1. orthorhombic CrF5 (chromium(V) fluoride) in No. 57, (100) surface plane, outermost layer F, subsurface 2 F, from the bulk band edges: r2SCAN+U+rVV10 E_vac − E_VBM 9.25 eV
2. monoclinic Ru2CuCo2 in No. 8: DFT-HSE06 calculated E_gap 0.00 eV
3. Rb2CdMnF6 in Fm-3m: DFT-HSE06 calculated E_gap 3.82 eV
4. monoclinic Ca2Cu2Sn in No. 15: DFT-r2SCAN Fermi-level density of states 0.25 per eV per atom
5. tetragonal Pd14AuBi in No. 123: DFT-r2SCAN unit cell dimension a 5.614 Å, c 7.912 Å
6. trigonal Zr2CuAu3Al2 in No. 156: DFT-r2SCAN average QTAIM charge of Zr 1.73 e, average QTAIM charge of Cu -0.79 e, average QTAIM charge of Au -1.88 e, average QTAIM charge of Al 1.48 e
7. Fm-3m Cu(111) on P63/mmc BN(0001), fit 2: r2SCAN+rVV10 minimum atom–atom distance between film and substrate 3.22 Å, interfacial dipole energy 0.903 eV
8. orthorhombic CaMn3O4 in No. 31: DFT-HSE06 calculated E_gap 2.24 eV
9. orthorhombic LuRhIn in No. 62: DFT-r2SCAN position of the reflectivity dip 560 nm, reflectance R(λ_dip) 50 %
10. tetragonal Na2RaU2O7 in No. 139: DFT-HSE06 calculated direct gap Eg^dir 3.84 eV
11. Mn3Pd5 in Cmmm: DFT-r2SCAN average volume per atom 14.8 Å³ per atom
12. orthorhombic Nb2O2(SO4)3 in No. 33, Cl substitutional on O, site 4a at 0.12 0.65 0.23: r2SCAN with HSE06 band edges (remark: further charges may be stable) (1+/0) CTL above the VBM 3.47 eV, donor ionization energy (1+/0) 1.28 eV
13. hexagonal Ni3Ir in No. 194: DFT-r2SCAN minimum Ni–Ni interatomic distance 2.52 Å, NN Ni–Ir separation 2.55 Å
14. CuPdSe4 in C2/m: DFT-r2SCAN Fermi-level density of states 0.37 per eV per atom
15. m-hafnium dioxide, Al substitutional on Hf paired with a Sc substitutional on Hf: DFT-r2SCAN (remark: the host may rearrange around Al_Hf–Sc_Hf(0)) (0/2−) CTL above the VBM 0.72 eV
16. orthorhombic TaOs in No. 51: DFT-r2SCAN D_calc 19.27 g/cm3, signed distance to the hull of all other phases (positive above) 33 meV/atom, E_coh 8.39 eV/atom, density of states at the Fermi level 0.38 per eV per atom
17. orthorhombic UFeS3 in No. 63: DFT-r2SCAN (remark: doubtful: the cell isn't fully relaxed) net spin moment 1.20 Bohr magnetons per atom
18. triclinic C22H10Br2F4 in No. 2: r2SCAN+rVV10 electric field gradient Vzz at Br 84.8 ×10²¹ V/m², η of the EFG at Br 0.10, unsigned quadrupole coupling constant (QCC) of Br 633 MHz, highest nuclear quadrupole resonance frequency of bromine 317 MHz
19. fluorite-type lead difluoride, conduction electrons: HSE06 with spin–orbit coupling thermoelectric power at 900 K and a carrier density of 1e+18 cm⁻³ -726 μV/K, thermoelectric power at 900 K and a carrier density of 1e+19 cm⁻³ -528 μV/K, thermoelectric power at 900 K and a carrier density of 1e+20 cm⁻³ -331 μV/K, thermoelectric power at 900 K and a carrier density of 1e+21 cm⁻³ -149 μV/K
20. Nb0.25Cr0.75 in No. 229, random solid solution: DFT-r2SCAN mixing energy 163.3 meV/atom, alloy interaction parameter 0.871 eV per shared site, D_calc 7.18 g/cm3, excess volume relative to Vegard's law 1.7 %
21. triclinic C30H32N6O2 in No. 2: r2SCAN+rVV10 me* 4.80 m_e
22. C3H3N3O2 in P21/c: r2SCAN+rVV10 average frequency weighted by the C partial VDOS 890 cm^-1, average frequency weighted by the H partial VDOS 1669 cm^-1, average frequency weighted by the O partial VDOS 462 cm^-1, average frequency weighted by the N partial VDOS 809 cm^-1
23. SrLa3Al4O12 in Im-3m: DFT-r2SCAN compression modulus 200 GPa
24. tetragonal Y2Pt3ZnAl4 in No. 115: DFT-r2SCAN partial DOS of Y 4d states at EF per eV and Y atom 1.01, partial DOS of Pt 5d states at EF per eV and Pt atom 0.29, partial DOS of Zn 3d states at EF per eV and Zn atom 0.016, partial DOS of Al 3p states at EF per eV and Al atom 0.57